First-principles data

- C6H8CdN10O2 [Fdd2]: r²SCAN+rVV10 nitrogen 2p occupation number per atom 3.5, occupied N 2p band center relative to the valence band maximum -4.24 eV, hydrogen 1s occupation number per atom 0.6, occupied H 1s band center relative to the valence band maximum -5.02 eV
- K2PdTeSe [Imm2]: r²SCAN+rVV10 potassium 3p occupation number per atom 6.0, occupied K 3p band center relative to the valence band maximum -13.97 eV, palladium 4d occupation number per atom 9.2, occupied Pd 4d band center relative to the valence band maximum -2.25 eV, tellurium 5s occupation number per atom 1.8, occupied Te 5s band center relative to the valence band maximum -10.56 eV
- Rb2Zn(SO4)2·6H2O [P21/c]: r2SCAN meta-GGA sulfur 3p occupation number per atom 1.2, occupied S 3p band center relative to the valence band maximum -5.57 eV, oxygen 2p occupation number per atom 5.0, occupied O 2p band center relative to the valence band maximum -2.98 eV
- BeMnPaO5 [C2/c]: r²SCAN+U manganese 3d occupation number per atom 4.9, occupied Mn 3d band center relative to the valence band maximum -3.23 eV, protactinium 6d occupation number per atom 1.5, occupied Pa 6d band center relative to the valence band maximum -3.67 eV, protactinium 5f occupation number per atom 1.4, occupied Pa 5f band center relative to the valence band maximum -2.04 eV
- C4H14GaN [Pnma]: r²SCAN+rVV10 nitrogen 2p occupation number per atom 4.0, occupied N 2p band center relative to the valence band maximum -4.85 eV, hydrogen 1s occupation number per atom 0.8, occupied H 1s band center relative to the valence band maximum -3.58 eV, gallium 4s occupation number per atom 0.9, occupied Ga 4s band center relative to the valence band maximum -4.90 eV
- NaMn(SCN)3·3H2O [P-3]: r²SCAN+rVV10 nitrogen 2p occupation number per atom 3.8, occupied N 2p band center relative to the valence band maximum -4.34 eV, hydrogen 1s occupation number per atom 0.4, occupied H 1s band center relative to the valence band maximum -8.31 eV, sulfur 3p occupation number per atom 4.3, occupied S 3p band center relative to the valence band maximum -2.85 eV
- MnNi14As [P4/mmm]: r2SCAN meta-GGA arsenic 4p occupation number per atom 3.8, normalized first moment of the occupied As 4p projected density of states about E_F -5.82 eV
- YAuGa [C2/m]: r2SCAN meta-GGA gallium 4p occupation number per atom 2.6, normalized first moment of the occupied Ga 4p projected density of states about E_F -2.71 eV
- LaY3Ni2 [C2/m]: r2SCAN meta-GGA lanthanum 5d occupation number per atom 2.5, normalized first moment of the occupied La 5d projected density of states about E_F -1.62 eV, lanthanum 4f occupation number per atom 0.2, normalized first moment of the occupied La 4f projected density of states about E_F -1.43 eV, yttrium 4d occupation number per atom 2.0, normalized first moment of the occupied Y 4d projected density of states about E_F -1.36 eV
- CoNi5Pt2 [I4/mmm]: r2SCAN meta-GGA cobalt 3d occupation number per atom 7.6, normalized first moment of the occupied Co 3d projected density of states about E_F -3.25 eV, nickel 3d occupation number per atom 8.8, normalized first moment of the occupied Ni 3d projected density of states about E_F -2.17 eV, platinum 5d occupation number per atom 9.0, normalized first moment of the occupied Pt 5d projected density of states about E_F -3.74 eV
- Sc4RhPd2Ag [R-3m]: r2SCAN meta-GGA scandium 3d occupation number per atom 1.8, normalized first moment of the occupied Sc 3d projected density of states about E_F -2.30 eV, rhodium 4d occupation number per atom 8.4, normalized first moment of the occupied Rh 4d projected density of states about E_F -2.78 eV, palladium 4d occupation number per atom 9.3, normalized first moment of the occupied Pd 4d projected density of states about E_F -3.67 eV
- TlLaSiSe4 [P21]: r²SCAN+rVV10 thallium 6s occupation number per atom 1.9, occupied Tl 6s band center relative to the valence band maximum -3.99 eV, thallium 6p occupation number per atom 0.9, lanthanum 5d occupation number per atom 1.7, lanthanum 4f occupation number per atom 0.2, occupied La 4f band center relative to the valence band maximum -1.01 eV
- FeNi6Pt12 [R-3]: r2SCAN meta-GGA iron 3d occupation number per atom 6.4, normalized first moment of the occupied Fe 3d projected density of states about E_F -3.79 eV, nickel 3d occupation number per atom 8.7, normalized first moment of the occupied Ni 3d projected density of states about E_F -2.12 eV, platinum 5d occupation number per atom 9.0, normalized first moment of the occupied Pt 5d projected density of states about E_F -3.61 eV
- FrCmTe2 [R-3m]: r²SCAN+rVV10 per-atom curium 6d orbital population (occupied states) 1.9, per-atom curium 5f orbital population (occupied states) 7.1, occupied Cm 5f band center relative to the VBM -3.10 eV, tellurium 5s occupation number per atom 1.7, occupied Te 5s band center relative to the valence band maximum -10.06 eV, tellurium 5p occupation number per atom 4.7